Calculated properties

Fm$\bar{3}$m Pt(100)/I4/mmm Sr$_3$Ti$_2$O$_7$(001) interface; r2SCAN+rVV10 (remark: this method failed a lab check: work of separation); work per unit area to separate the interface into two free surfaces: 1.43 J/m²
Fm-3m Rh(100) on P63/mmc InGaO3(11-20); r2SCAN+rVV10; minimum atom–atom distance between film and substrate: 2.13 Å; interfacial dipole shift: 1.09 eV
Ba$_2$LuUO$_6$ (I4/m, No. 87); HSE06; maximum magnitude of the atomic-sphere moment μ(U): 0.88 μB
ZrTa$_2$Si$_2$ (P4/mbm, No. 127); r2SCAN; electron-phonon resistivity at 300 K: 24 μΩ cm
La$_2$Co$_3$IrAs$_4$ (P$\bar{4}$m2, No. 115); r2SCAN; computed energy gap: 0.0 eV
Ti$_4$BN$_2$ (Cmcm, No. 63), (0 0 1) face; r2SCAN; specific surface energy: 2.7 J/m²
P$\bar{3}$m1 Ti$_2$O(0001)/P$\bar{3}$m1 HfS$_2$(0001); r2SCAN+rVV10 with HSE06 band edges (remark: this method failed a lab check: a barrier's change between two metals on one substrate); electron injection barrier: 0.20 eV; hole injection barrier: 1.64 eV
CuIn$_3$As$_2$Se$_2$ (P$\bar{4}$m2, No. 115); r2SCAN+rVV10; bulk modulus B: 62 GPa
B$_6$TeO$_{12}$ (R$\bar{3}$, No. 148); HSE06; computed energy gap: 5.8 eV
Sr$_2$Cu$_2$HfS$_5$ (C2/m, No. 12), (2 0 $\bar{1}$) face, terminated by a half layer of HfS$_2$, with Cu beneath, from the bulk band edges; HSE06; surface ionization energy: 6.0 eV
LaYNiIr (Amm2, No. 38); r2SCAN; zz component of the Ni electric-field-gradient tensor in its principal axis system: 4.61 ×10²¹ V/m²; Ni quadrupolar asymmetry parameter η$_Q$: 0.33; magnitude of C$_Q$(Ni): 18.1 MHz; highest NQR transition frequency for Ni: 9.19 MHz
Ti$_5$Si$_2$Te$_2$ (Cmce, No. 64); r2SCAN; absorption cross section per particle volume (C$_{abs}$/V) for a small sphere immersed in water, 400 to 700 nm: 17 μm²/μm³; absorption cross section per particle volume (C$_{abs}$/V) for a small sphere immersed in water, 700 to 1350 nm: 6.1 μm²/μm³
Rb$_2$NaGeBr$_5$ (Cmc2$_1$, No. 36); r2SCAN+rVV10; energy above the hull (EAH): 57 meV atom⁻¹; E$_{coh}$ per atom: 3.03 eV per atom; density: 3.72 g/cm^3
Cd15Zn16GaPTe31 (Cm); HSEsol; density: 5.80 g/cm^3; ΔE vs. competing phases: 23 meV atom⁻¹
a-Al$_{50}$N$_{50}$, vanadium dopant on an aluminum site; HSE06 (remark: this method missed its lab check in oxides; a learned potential made the glass; only 2 of 6 sites gave a value); site-to-site standard deviation of the vertical transition level (+1 → +2) relative to the valence band maximum: 0.10 eV; site-to-site standard deviation of the vertical transition level (0 → -1) relative to the valence band maximum: 0.39 eV
Ba$_5$H$_4$S$_2$ (R$\bar{3}$m, No. 166); HSE06; computed E$_g$ (one spin channel): 3.23 eV